First-principles data

With r2SCAN, we obtain for Sr2HgF6 (Immm) a bulk modulus of 83 GPa.